First-principles data

r2SCAN run on Sc2CS [R-3m] finished: elastic shear modulus = 98 GPa, E = 237 GPa
r²SCAN+rVV10 run on 1T-TiSe2 [P-3m1] finished: sliding barrier ΔE_slide = 3.04 meV Å⁻², interlayer sliding barrier (at the harder gap if there are two) = 3.04 meV Å⁻²